Simulation summary

formula	symmetry	theory	refractive index in the long-wavelength limit	high-frequency dielectric constant	refractive index n (λ = 589 nm)	optical birefringence (λ → ∞)	optical birefringence at 589 nm	direct optical absorption onset E_onset at 1 μm⁻¹ [eV]
KLiPuSe3	Cmcm	r2SCAN+rVV10 shifted to the HSE06 gap	2.65	7.00	2.39	0.566	0.258	1.59